DFT results

According to DFT-PBEsol, C1 Sc3 Zn1 in No. 63 has a cell volume (20 atoms) of 349.4 Å³.

At the r²SCAN+rVV10 level, Ta2PdSe5 in Cmcm shows a cell volume of 737.3 Å³, a number of formula units Z of 4 and a volume per atom of 23.04 Å³.